r²SCAN+rVV10 run on P2S3 in Pmn21, #31, at 600 kelvin finished: third-order anharmonic force in classically sampled thermal configurations as a percent of the harmonic force = 22, four-phonon share of heat-carrying phonon scattering in per cent = 15, coherences' conductivity κC as a percentage of total lattice thermal conductivity = 11